First-principles data

## NiNdSb₂ in P4/nmm
r2SCAN results
mean atomic volume: 23.6 A^3/atom

## Ti₃MgLa₂Ca₂O₁₂ in P1
r2SCAN results
Fröhlich α (electrons): 3.03
Eb (electron polaron): 237 meV
αh: 4.78
polaronic binding energy of a hole: 383 meV

## FePdOTe in Pmmn, AFM ↑↑↓↓
r2SCAN results
net magnetic moment μ: 0.00 μ_B/atom

## Li3ScO3 in R-3
r2SCAN results
net magnetic moment μ: 0.00 μ_B/atom

## Al₂InPSb₂ in Cm
r2SCAN results
mean atomic volume: 27.8 A^3/atom

## TiYGe₄ in Amm2
r2SCAN results
density of states at the Fermi level: 0.30 per eV per atom

## Rb₂NaO₈ in C2/m
r2SCAN results
average QTAIM atomic volume of Rb: 25.1 Å3
average QTAIM atomic volume of Na: 8.4 Å3
average QTAIM atomic volume of O: 16.0 Å3

## CeTlS₂ in R3̄m
r²SCAN+rVV10 results
electron effective mass: 5.20 mₑ